We ran r2SCAN on Sc2NH2 (P-3m1) and found that its total magnetic moment is 0.00 μB/formula unit.
When rhombohedral Cr2Se3 (R-3) is calculated with optB86b-vdW, the total magnetic moment is 6.00 μB/formula unit.
When Y2BaS4 (Pnma) is calculated with r2SCAN+rVV10, the total magnetic moment is 0.00 μB/formula unit.
We ran r2SCAN on NaMgAlO3 (C2/m) and found that its total magnetic moment is 0.00 μB/formula unit.
We ran r2SCAN on SrRh4As3 (P4/mmm) and found that its total magnetic moment is 0.00 μB/formula unit.
When AuSc2 (Pnma) is calculated with r2SCAN, the total magnetic moment is 0.00 μB/formula unit.
We ran r2SCAN+U on CuAg3Na3F8 (C2/m) and found that its total magnetic moment is 1.00 μB/formula unit.
We ran r2SCAN+rVV10 on BiGa5P4 (P21) and found that its total magnetic moment is 0.00 μB/formula unit.